First-principles data

At the r²SCAN level, DyCuAs2 (P4/nmm) shows a formation energy of -0.9 eV per atom.
According to GGA-PBEsol, PbPt2Sn (No. 187) has a magnetic moment of 0.0 Bohr magnetons per atom.
According to r²SCAN, H2P2Rb4V (No. 139) has a mean atomic volume of 34 Å^3/atom.
According to PBEsol, fully quasi-harmonic, Hf2NTi (No. 38) has a PBEsol orientation-averaged coefficient of linear thermal expansion α at 300 K in the full quasiharmonic approximation of 5.9 ppm/K.
According to HSE, F6NiPdRb2 (No. 139) has a maximum atomic magnetic moment μ_max of 1.73 μ_B, a saturation magnetic polarisation Js of 0.00 T and an energy of the lowest non-ferromagnetic order relative to the ferromagnetic state of -5 meV per magnetic atom.
At the vdW-DF-C09 level, AsBeLi (001) (No. 129) (slab thickness = 6.1 Å) shows a valence band maximum below the vacuum level of 3.2 eV.
According to GGA-PBE, Bi5Br9F6 (No. 157) has a density of 5.37 g/cc, an energy above the convex hull of competing phases of 45 meV per atom and an energy of cohesion of 2.99 eV per atom.
At the r²SCAN level, LaMnNiO6Y (No. 146) shows a formation energy of -2.8 eV per atom.
At the GGA-PBEsol level, MgPd2Y2 (No. 127) (wavelength: 633, thickness: 10) shows a mean absorption cross section per unit volume of a small sphere in water at wavelengths from 400 to 700 nm of 21.6 μm² per μm³, a mean absorption cross section per unit volume of a small sphere in water at wavelengths from 700 to 1350 nm of 5.4 μm² per μm³ and an average interband ε2 from 800 to 2500 nm of 41.6.
At the r²SCAN+rVV10 level, PtSSe (No. 156) shows a B0 of 49 GPa.
According to r²SCAN+rVV10, Tl2GeSe3 (P-1) has a magnetic moment of 0.0 Bohr magnetons per atom.
At the r²SCAN level, CaSiSr (No. 62) shows an ε(0) of 25.
According to GGA-PBEsol, Zn2STe (P-4m2) (+3% biaxial strain in the (001) plane) has an isotropic shear modulus μ (Hill approximation) of 26.95 GPa, a Hill Young's modulus EH of 69.61 GPa, a single-crystal elastic constant C11 of 98.66 GPa, a single-crystal elastic constant C12 of 27.16 GPa and a single-crystal elastic constant C13 of 45.41 GPa.
According to r²SCAN+D4, 1T-CCl2Sc2 has a formation energy of -1.9 eV per atom.
At the r²SCAN level, perovskite HgO3Ti (No. 167) shows a density of 8.62 g/cc, an energy above the convex hull of competing phases of 73 meV per atom and an energy of cohesion of 4.82 eV per atom.
According to PBE+D3, rock-salt LaP (No. 225) has a density of states N(E) averaged over approximately EF ± 0.2 eV of 0.093 states/eV per atom.